DFT results

1. KNaFeCl₄ [P2₁]: r2SCAN+U+rVV10 total spin moment 0.00 μB per formula unit
2. LiBeSb [P6₃mc]: HSE06 total spin moment 0.00 μB per formula unit
3. Y2CrN [R-3m]: MS-B86bl (remark: another spin order may be lower) total spin moment 3.23 μB per formula unit
4. SrAl₂Te₂S₂ [R3̄m]: r2SCAN total spin moment 0.00 μB per formula unit
5. U₄FeSi₃ [I4/mcm]: r2SCAN total spin moment 0.00 μB per formula unit
6. CoPdGe [P6̄2m]: LDA (remark: other calculations of this phase find no net moment) total spin moment 0.52 μB per formula unit
7. 2H-LiNbS₂: r2SCAN+rVV10 total spin moment 0.00 μB per formula unit
8. C₄H₁₂Cl₂CoN₂₀ [P4nc]: r2SCAN+rVV10 (remark: other calculations of this phase find no net moment) total spin moment 1.00 μB per formula unit
9. TiCr2Ir3 [P42/mcm]: r2SCAN total spin moment 0.00 μB per formula unit
10. Cu₂HgGeTe₂S₂ [Fmm2]: r2SCAN total spin moment 0.00 μB per formula unit
11. Cs₂NaLaI₆ [Fm3̄m]: HSE06 total spin moment 0.00 μB per formula unit
12. NaSbSe₂ [Fd3̄m]: r2SCAN total spin moment 0.00 μB per formula unit
13. SrHfF6 [Fm-3m]: r2SCAN total spin moment 0.00 μB per formula unit
14. monoclinic Nb₁₂O₂₉: r2SCAN (remark: the magnetic order is undecided) total spin moment 1.41 μB per formula unit
15. Tl₂PtSe₂ [Pbam]: r2SCAN+rVV10 total spin moment 0.00 μB per formula unit
16. CsCrP2Te7 [C2]: PW91 (remark: another spin order may be lower) total spin moment 3.00 μB per formula unit
17. Ba8Ti3Nb4O24 [P3m1]: r2SCAN total spin moment 0.00 μB per formula unit
18. V₅Mn₅Si₆ [P31m]: r2SCAN (remark: not the ground state; doubtful) total spin moment 12.07 μB per formula unit
19. Ni3Cu [Cmmm]: PBE total spin moment 1.56 μB per formula unit
20. L10 VRh: PBE total spin moment 0.00 μB per formula unit
21. U₂IrC₂ [I4/mmm]: PBEsol+SOC total spin moment 0.89 μB per formula unit
22. RaBaHf2O6 [P63/mmc]: HSE06 total spin moment 0.00 μB per formula unit
23. CsAcO2 [R3m]: PBEsol total spin moment 0.00 μB per formula unit
24. K₃Ni₂O₄ [Cmcm]: PBE total spin moment 1.00 μB per formula unit